Calculated properties

According to PW91, Pd2BiAsBr2 [P21] (remark: doubtful: it includes the strain energy of another functional's geometry) has a formation enthalpy of -0.24 eV/atom.
At the time-dependent LDA level, W2ReB2C2 [P63mc] shows a main peak position of the TDDFT energy-loss function of 27.9 eV.
According to r²SCAN+rVV10, PbF2 [P42/mnm] has a D_calc of 6.75 g/cc and a cohesive energy Ec of 4.09 eV/atom. In the lab, PbF2 (PbCl2 type, Pnma) shows a cohesive energy of 244.2 kcal/mol, or 3.53 eV per atom. In the lab, PbF2 (phase not stated) shows a density of 8.37 g/cm³ (293 K).
According to VASP (PBEsol with hybrid band edges), beryllium-doped GaSb with a dopant concentration of 10^19.62 cm⁻³, grown at 400 °C and anion share 0.6 has a decimal logarithm of the hole number density per cubic centimetre of 19.62, a log10 of the compensating charge concentration in cm⁻³ of 14.22 and a μ − μ_sat of 0.0870 eV.